First-principles data

GaInSc4Zn2 (R-3m)
functional: r2SCAN meta-GGA
5p-projected electron count per In site in the occupied bands: 3.0
occupied In 5p band center relative to the Fermi level: -2.42 eV
4s-projected electron count per Ga site in the occupied bands: 1.3
occupied Ga 4s band center relative to the Fermi level: -6.66 eV
4p-projected electron count per Ga site in the occupied bands: 2.9
occupied Ga 4p band center relative to the Fermi level: -2.29 eV

monolayer ZrS3 on NbN(100)
functional: r2SCAN+rVV10
remark: the sheet didn't stay whole
unrelaxed work of adhesion: 2.478 J/m2
interlayer distance: 2.613 Å
contact work function: 3.208 eV
vacuum-level shift ΔE_vac upon sheet adsorption: 1.909 eV

Sc6RhAl2 (P-62m)
functional: r2SCAN meta-GGA
N(E_F): 0.76 per eV per atom

GaPt2Sc2 (C2/c)
functional: r2SCAN meta-GGA
interband ε_2 at 3 eV: 11
interband ε_2 at 5 eV: 9.4

TiTa3Co7Cu (P3m1), Ir substituting for Co (next to 6 Co), 1 in 21
functional: DFT (PBEsol)
substitution energy: -0.31 eV

Ba2YInSe5 (Cmc21)
functional: r2SCAN+rVV10
second-order elastic constant C11: 89.2 GPa
second-order elastic constant C12: 23.4 GPa
second-order elastic constant C13: 32.1 GPa
second-order elastic constant C22: 54.6 GPa
second-order elastic constant C23: 28.0 GPa
second-order elastic constant C33: 61.0 GPa

Se4TiZr (P2/m), uniaxial strain ε = -3% along [010]
functional: rVV10
min. optical phonon freq. at Γ (imag. as negative): -92.15 cm-1

CdS4Se2Zn5 (P3m1), applied [11-20]–[1-100] shear of +1.12%
functional: DFT (PBEsol)
min. optical phonon freq. at Γ (imag. as negative): 28.83 cm-1

Sr2Rh5B4 (Fmmm)
functional: r2SCAN meta-GGA
magnitude of e²qQ/h at the B site: 0.633 MHz
frequency of the uppermost B NQR line: 0.337 MHz

BaCdO6Ti2 (Fm-3m), (211)-oriented surface
functional: r2SCAN meta-GGA
E_surf: 0.64 J/m2

BaCaN4 (C2), biaxially strained by -3% in the (001) plane
functional: HSE06 hybrid DFT
density of states within about 0.2 eV of the Fermi energy: 0.333 states/eV per atom

N8Na4Nb3Ta (R-3m)
functional: r2SCAN meta-GGA
energy above the ground-state hull: 10 meV per atom
cohesive energy: 5.38 eV per atom
density: 5.79 g/cm^3
energy of formation including the spin-orbit interaction: -1.017 eV per atom
cohesive energy including spin-orbit coupling: 5.34 eV per atom

antiperovskite Ca3BiN (Pm-3m), at 300 K
functional: r2SCAN meta-GGA
frequency below which phonons contribute 50% of κ_L: 67 cm-1
frequency below which phonons contribute 90% of κ_L: 257 cm-1

S2Se4W3 (P-6m2), W monovacancy (V_{W}), 2h (1/3, 2/3, z) site with z = 0.32
functional: r2SCAN+rVV10 with HSE06 band edges
remark: The perfect crystal gains by a distortion that a defect or a carrier set off in another calculation, so it is probably unstable at 0 K, and these numbers are for the undistorted form
zero-phonon line energy E_ZPL for capture of a hole by the defect with charge -1: 0.77 eV
d_FC (hole capture, initial charge state -1): 0.07 eV
emission peak energy for radiative hole capture in charge state -1: 0.70 eV
luminescence band width at room temperature for capture of a hole by the defect with charge -1: 0.14 eV

AgMnO2 (Cmcm)
functional: r2SCAN+U and HSE06
electronic dielectric constant: 5.80
ionic permittivity: 4.14
refractive index (RI): 2.41
optical anisotropy Δn: 0.315
reflectivity below the band gap: 0.171
electronic polarisability: 7.42 Å³ per formula unit

AlMn2Si (P4/mmm)
functional: r2SCAN meta-GGA
cell volume per atom: 11.6 Å³ per atom